Computed values

According to HSE06, F on Se's site in InSiSe3 (space group C2/m) (site 4i at 0.31 0 0.39) has a trap level E_t − E_v (1+/0) of 1.23 eV and a donor ionization energy (1+/0) of 0.02 eV.